Within r2SCAN meta-GGA, Sr₃Si₆O₉N₄ [#143] is found to have a net moment of 0.00 μB/formula unit. soddyite (U₂SiO₈·2H₂O) was studied in r²SCAN+rVV10, where its net moment equals 0.00 μB/formula unit. La₂Sb₂O₇Cl₂ [#12] was studied in r2SCAN meta-GGA, where its net moment equals 0.00 μB/formula unit. K2AgZnF6 [I4/m] was studied in r²SCAN+rVV10, where its net moment equals 0.00 μB/formula unit.